First-principles data

Q: What does HISS give for tetragonal Ru2Si2Zr (space group No. 139)?
A: The unit-cell volume (10 atoms) is 151.6 Å³.

Task: estimate the DFT-PBE result for tetragonal perovskite O3PbTi (remark: doubtful: it relaxed to a cell whose proportions differ from the given one's by over 8%).
Answer: cell volume (5 atoms) 70.30 Å³